[DD-RSH-CAM] HgP2 in Pna21, No. 33, v_{P} center, Wyckoff position 4a (0.01, 0.73, 0.15) (remark: further charges may be stable): donor level (+/0) above Ev = 0.77 eV, donor level (+/0) below Ec = 1.12 eV, acceptor level (0/-) above Ev = 0.86 eV, acceptor level (0/-) below Ec = 1.03 eV
[r2SCAN with HSE06 band edges] LiMg2RuH7 in P63/mmc, interstitial Ru: transition level (4+/2+) above Ev = 1.94 eV, transition level (4+/2+) below Ec = 2.60 eV, double donor level (2+/+) above Ev = 2.79 eV, double donor level (2+/+) below Ec = 1.76 eV, donor level (+/0) above Ev = 3.31 eV, donor level (+/0) below Ec = 1.24 eV
[DD-RSH-CAM] AgCu2PS4 in I-42m, Cl on S's site (remark: further charges may be stable): transition level (+/-) above Ev = 1.41 eV, transition level (+/-) below Ec = 1.53 eV
[r2SCAN with HSE06 band edges] CoPSe in Pbca, No. 61, v_{P} center: double acceptor level (-/2-) above Ev = 0.81 eV, double acceptor level (-/2-) below Ec = 0.65 eV
[DD-RSH-CAM] delafossite AgRhO2 in R-3m, interstitial H: transition level (+/-) above Ev = 1.86 eV, transition level (+/-) below Ec = 0.56 eV
[DD-RSH-CAM] tetragonal scheelite LuNbO4, Mg_{Lu} center: transition level (+/-) above Ev = 1.89 eV, transition level (+/-) below Ec = 4.57 eV
[DD-RSH-CAM] MgSeO4 in Cmcm, No. 63, Li_{Mg} center (remark: further charges may be stable): acceptor level (0/-) above Ev = 2.82 eV, acceptor level (0/-) below Ec = 5.24 eV
[DD-RSH-CAM] Pb2O3 in P21/c, No. 14, F_{O} center, 4e site (0.37, 0.13, 0.76): transition level (+/-) above Ev = 1.86 eV, transition level (+/-) below Ec = 0.55 eV
[HSE] monoclinic HfO2, O_{i}-Sn_{Hf} pair: double donor level (2+/+) above Ev = 0.93 eV, double donor level (2+/+) below Ec = 4.76 eV, donor level (+/0) above Ev = 1.02 eV, donor level (+/0) below Ec = 4.66 eV, transition level (0/2-) above Ev = 2.44 eV, transition level (0/2-) below Ec = 3.25 eV
[DD-RSH-CAM] Ruddlesden–Popper NaNdTiO4 in P4/nmm, No. 129, Nd_{Na} center (remark: further charges may be stable; The perfect crystal gains by a distortion that a defect or a carrier set off in another calculation, so it is probably unstable at 0 K, and these numbers are for the undistorted form; 4f levels left out): double donor level (2+/+) above Ev = 5.07 eV
[r2SCAN with HSE06 band edges] InO in I4/mmm, No. 139, H_{i} center: donor level (+/0) above Ev = 1.61 eV, donor level (+/0) below Ec = 0.02 eV
[HSE] ordered ZnSiSb0.5As1.5 in C2, No. 5, H_{i} center: transition level (+/-) above Ev = 0.67 eV, transition level (+/-) below Ec = 0.71 eV